Simulation summary

[r2SCAN shifted to the HSE06 gap+SOC] ScTe₂Tl (P6₃/mmc): refractive index perpendicular to the c axis at 589 nm = 3.92, refractive index along the c axis at 589 nm = 4.00